Simulation summary

compound	symmetry	functional	remark	result
amorphous Si₀.₁₂C₀.₅₇H₀.₃₁ (1.929 g/cm3)	-	r²SCAN+rVV10	a learned potential made the glass	elastic modulus 112.826 GPa; mean coordination number ⟨r⟩ 3.428; mean bond distance 1.635 Å; ΔE_f 0.214 eV atom⁻¹; hydrostatic pressure P 2.130 GPa
amorphous C92H8 at 2.857 g/cm³	-	r²SCAN+rVV10	a learned potential made the glass	elastic modulus 565.290 GPa; mean coordination number ⟨r⟩ 3.603; mean bond distance 1.518 Å; ΔE_f 0.561 eV atom⁻¹; hydrostatic pressure P 7.114 GPa
amorphous B68H32 at 1.877 g/cm³	-	r²SCAN+rVV10	a learned potential made the glass	elastic modulus 181.538 GPa; mean coordination number ⟨r⟩ 6.149; mean bond distance 1.777 Å; ΔE_f 0.086 eV atom⁻¹; hydrostatic pressure P 7.625 GPa
amorphous B₅₅C₄₅ (2.778 g/cm3)	-	r²SCAN+rVV10	a learned potential made the glass	elastic modulus 451.972 GPa; mean coordination number ⟨r⟩ 4.507; mean bond distance 1.639 Å; ΔE_f 0.365 eV atom⁻¹; hydrostatic pressure P 12.840 GPa
amorphous Si₀.₇₇H₀.₂₃ (2.068 g/cm3)	-	r²SCAN+rVV10	a learned potential made the glass	elastic modulus 80.897 GPa; mean coordination number ⟨r⟩ 3.977; mean bond distance 2.344 Å; ΔE_f 0.214 eV atom⁻¹; hydrostatic pressure P 1.159 GPa
amorphous B74Si26 at 2.229 g/cm³	-	r²SCAN+rVV10	a learned potential made the glass	elastic modulus 193.471 GPa; mean coordination number ⟨r⟩ 5.240; mean bond distance 1.918 Å; ΔE_f 0.288 eV atom⁻¹; hydrostatic pressure P -5.732 GPa
pyrochlore Lu₂V₂O₇	Fd3̄m, cubic	r²SCAN+U	-	Young's modulus E 263 GPa
amorphous C₂₅N₃₀Si₄₅ (2.381 g/cm3)	-	r²SCAN+rVV10	a learned potential made the glass	elastic modulus 190.081 GPa; mean bond distance 1.844 Å; ΔE_f -0.309 eV atom⁻¹; hydrostatic pressure P -9.795 GPa